DFT results

At the SevenNet-0 (machine-learned potential) level, Zr₂GeSiO₈ (I-4) shows a conventional cell volume of 251.9 Å³ and a number of formula units Z of 2.
According to DFT-PBEsol, LaY2AlC (P4/mmm) has a unit-cell volume of 120.7 Å³ and a number of formula units Z of 1.
According to revPBE+D3, chromium germanium carbide MAX phase (P6₃/mmc) has a unit cell volume of 86.48 Å³ and a number of atoms in the cell of 8.
At the DFT-PBEsol level, lanthanum iridium germanide (LaIr₂Ge₂) (I4/mmm) shows a unit cell volume (Z = 2) of 183.0 Å³.
At the PET-OMat-S (machine-learned potential) level, MgZnSSe (Pmm2) shows a unit cell volume of 93.59 Å³, a number of atoms in the cell of 4 and a volume per atom of 23.40 Å³.
According to DFT-r2SCAN, scandium hafnium nitride (Sc₄Hf₂N₅) (C2/m) has a cell volume V of 276.8 Å³ and a number of formula units Z of 2.
At the DFT-PBEsol level, MgCd3Ga5 (Fmm2) shows a volume of the conventional unit cell of 689.5 Å³ and a number of formula units Z of 4.
According to DFT-PBEsol, Ba₂AuO₂Br (R-3m) has a unit cell volume (hexagonal axes) of 471.6 Å³ and a number of atoms in the cell of 18.